Simulation summary

crystal	symmetry	system	functional	surface ionization potential (IP) [eV]
monoclinic CaN2F2	C2/m	(001) surface, top layer N, then N, from the bulk band edges	HSE06	10.3